Simulation summary

According to r2SCAN+rVV10, monoclinic SrMg3In2 (No. 12) has a unit cell volume of 651.6 Å³ and a number of atoms in the cell of 24.
At the PBE level, Ge2Si (C2/m) shows a unit-cell volume of 272.0 Å³ and a number of atoms in the cell of 12.
According to EAM (force field), tetragonal PdNi6Al (No. 123) has a unit-cell volume of 96.41 Å³ and a number of atoms in the cell of 8.
According to PET-OMat-S (machine-learned potential), monoclinic Pb6S5Se (No. 12) has a conventional cell volume (24 atoms) of 661.6 Å³ and a volume per atom of 27.57 Å³.
According to r²SCAN, monoclinic Sr8BiSb2AsBr4 (No. 6) has a cell volume (16 atoms) of 582.9 Å³.
According to r2SCAN+rVV10, rhombohedral Mo6AsTe6Br (No. 148) has a cell volume (hexagonal axes) of 2097 Å³ and a number of formula units Z of 6.
At the PBEsol level, La2Ni2GeAs (P-6m2) shows a volume of the unit cell of 121.3 Å³ and a number of formula units Z of 1.
At the r²SCAN level, Nd2ScGe2 (P4/mbm) shows a cell volume of 248.0 Å³ and a number of atoms in the cell of 10.